Calculated properties

Al3Pt2Th (space group P6/mmm, No. 191); DFT (r2SCAN); unit cell volume (6 atoms): 109.0 Å³; volume per atom: 18.17 Å³
AlMoW (space group Cmcm, No. 63); DFT (r2SCAN); conventional cell volume: 185.1 Å³; number of formula units Z: 4; volume per atom: 15.43 Å³
Cu (space group Fm-3m, No. 225); PET-OMat-S (machine-learned potential); volume of the conventional unit cell (4 atoms): 47.13 Å³; volume per atom: 11.78 Å³
Rh4SnZn3 (space group I4/mmm, No. 139); r²SCAN+SOC; unit-cell volume (16 atoms): 225.3 Å³
La6P2SbAs3 (space group Cm); DFT (r2SCAN); unit cell volume: 721.1 Å³; number of atoms in the cell: 24
At2CsFr (space group P4/mmm, No. 123); r²SCAN+D3(BJ)-ATM; conventional cell volume: 209.9 Å³; number of formula units Z: 1
CoFe3Nb2 (space group P63/mmc, No. 194); DFT (r2SCAN); volume of the unit cell: 162.8 Å³; number of formula units Z: 2; volume per atom: 13.57 Å³
Al2Ca2O5 (space group Ima2, No. 46); MACE-MPA-0+D3(BJ) (machine-learned potential); volume of the conventional unit cell (36 atoms): 409.8 Å³; volume per atom: 11.38 Å³
BLiS3 (space group Pnma, No. 62); r²SCAN+rVV10; cell volume (Z = 4): 314.8 Å³; volume per atom: 15.74 Å³
BaF6Ru (space group R-3m, No. 166); SevenNet-0 (machine-learned potential); volume of the unit cell (hexagonal axes, Z = 3): 369.3 Å³
RuTe4W2 (space group P1, No. 1); r²SCAN+rVV10; unit-cell volume: 354.2 Å³; number of atoms in the cell: 14
Bi6CuMn6 (space group P-62m, No. 189); DFT (r2SCAN); unit cell volume: 298.9 Å³; number of atoms in the cell: 13
AlAu2Ir2Ti2 (space group I4/mmm, No. 139); DFT (r2SCAN); unit-cell volume (14 atoms): 216.0 Å³
triclinic NbS3; HSE06+D3; volume of the conventional unit cell (16 atoms): 287.8 Å³
AgMg4Y (space group Pmma, No. 51); DFT (PBEsol); unit cell volume: 273.1 Å³; number of atoms in the cell: 12; volume per atom: 22.76 Å³
N3TiZr2 (space group Immm, No. 71); DFT (PBEsol); unit cell volume: 132.4 Å³; number of atoms in the cell: 12